* FeCo₂Pt₅ (space group #55): DFT (r2SCAN) energy above the ground-state hull 28 meV per atom, atomization energy per atom 5.52 eV per atom, electronic density of states at the Fermi level N(EF) 0.63 per eV per atom, bare Sommerfeld coefficient 11.92 mJ/(mol K²), ρ_calc 16.91 g/cm3, spin-orbit-corrected formation energy per atom -0.188 eV per atom
* Ca₂La₂Rh₃ (space group #166): DFT (r2SCAN) energy above the ground-state hull 62 meV per atom, atomization energy per atom 4.60 eV per atom, electronic density of states at the Fermi level N(EF) 0.46 per eV per atom, bare Sommerfeld coefficient 7.56 mJ/(mol K²), ρ_calc 6.50 g/cm3
* ZrTi4Rh5 (space group P4/mmm): DFT (r2SCAN) energy above the ground-state hull 35 meV per atom, atomization energy per atom 5.97 eV per atom, electronic density of states at the Fermi level N(EF) 0.96 per eV per atom, bare Sommerfeld coefficient 22.7 mJ/(mol K²), ρ_calc 8.64 g/cm3
* CaLa₃In₁₂ (space group #123): DFT (r2SCAN) energy above the ground-state hull 21 meV per atom, atomization energy per atom 3.21 eV per atom, electronic density of states at the Fermi level N(EF) 0.58 per eV per atom, bare Sommerfeld coefficient 21.8 mJ/(mol K²), ρ_calc 7.11 g/cm3
* BaPdAuBi₂ (space group #11): r2SCAN+rVV10 energy above the ground-state hull 25 meV per atom, atomization energy per atom 3.76 eV per atom, electronic density of states at the Fermi level N(EF) 0.39 per eV per atom, bare Sommerfeld coefficient 4.60 mJ/(mol K²), ρ_calc 10.55 g/cm3, spin-orbit-corrected formation energy per atom -0.621 eV per atom
* Ba3AuO (space group C2/m): r2SCAN+rVV10 energy above the ground-state hull 111 meV per atom, atomization energy per atom 4.00 eV per atom, electronic density of states at the Fermi level N(EF) 0.69 per eV per atom, bare Sommerfeld coefficient 8.20 mJ/(mol K²), ρ_calc 5.86 g/cm3, spin-orbit-corrected formation energy per atom -1.337 eV per atom
* YMgSi₂ (space group #141): DFT (r2SCAN) energy above the ground-state hull 40 meV per atom, atomization energy per atom 4.31 eV per atom, electronic density of states at the Fermi level N(EF) 0.26 per eV per atom, bare Sommerfeld coefficient 2.48 mJ/(mol K²), ρ_calc 3.56 g/cm3
* ScFe₄B₄ (space group #11): DFT (r2SCAN) energy above the ground-state hull 162 meV per atom, atomization energy per atom 5.57 eV per atom, electronic density of states at the Fermi level N(EF) 0.47 per eV per atom, bare Sommerfeld coefficient 9.99 mJ/(mol K²), ρ_calc 6.07 g/cm3
* Ti₅Si₃C (space group #193): DFT (r2SCAN) energy above the ground-state hull 0.0 meV per atom, atomization energy per atom 5.88 eV per atom, electronic density of states at the Fermi level N(EF) 0.57 per eV per atom, bare Sommerfeld coefficient 11.97 mJ/(mol K²), ρ_calc 4.50 g/cm3
* La₃AgIn₂ (space group #164): DFT (r2SCAN) energy above the ground-state hull 30 meV per atom, atomization energy per atom 3.75 eV per atom, electronic density of states at the Fermi level N(EF) 0.87 per eV per atom, bare Sommerfeld coefficient 12.30 mJ/(mol K²), ρ_calc 6.91 g/cm3
* La₈FeAg₂ (space group #12): DFT (r2SCAN) energy above the ground-state hull 68 meV per atom, atomization energy per atom 3.84 eV per atom, electronic density of states at the Fermi level N(EF) 0.96 per eV per atom, bare Sommerfeld coefficient 24.8 mJ/(mol K²), ρ_calc 6.69 g/cm3
* Ti₂MnIr (space group #123): DFT (r2SCAN) energy above the ground-state hull 15 meV per atom, atomization energy per atom 5.60 eV per atom, electronic density of states at the Fermi level N(EF) 0.16 per eV per atom, bare Sommerfeld coefficient 1.48 mJ/(mol K²), ρ_calc 10.29 g/cm3, spin-orbit-corrected formation energy per atom -0.664 eV per atom
* Ni₁₄RhPt (space group #38): DFT (r2SCAN) energy above the ground-state hull 37 meV per atom, atomization energy per atom 4.75 eV per atom, electronic density of states at the Fermi level N(EF) 1.07 per eV per atom, bare Sommerfeld coefficient 40.3 mJ/(mol K²), ρ_calc 10.36 g/cm3, spin-orbit-corrected formation energy per atom 0.013 eV per atom
* Y₄BSe₂S (space group #119): DFT (r2SCAN) energy above the ground-state hull 56 meV per atom, atomization energy per atom 5.56 eV per atom, electronic density of states at the Fermi level N(EF) 0.24 per eV per atom, bare Sommerfeld coefficient 4.56 mJ/(mol K²), ρ_calc 5.17 g/cm3
* Sc₂Hf₂Zr (space group #166): DFT (r2SCAN) energy above the ground-state hull 96 meV per atom, atomization energy per atom 5.21 eV per atom, electronic density of states at the Fermi level N(EF) 1.26 per eV per atom, bare Sommerfeld coefficient 14.90 mJ/(mol K²), ρ_calc 7.63 g/cm3, spin-orbit-corrected formation energy per atom 0.082 eV per atom
* BaAu₃Ga₄ (space group #123): DFT (r2SCAN) energy above the ground-state hull 0.0 meV per atom, atomization energy per atom 3.44 eV per atom, electronic density of states at the Fermi level N(EF) 0.37 per eV per atom, bare Sommerfeld coefficient 6.88 mJ/(mol K²), ρ_calc 9.70 g/cm3, spin-orbit-corrected formation energy per atom -0.507 eV per atom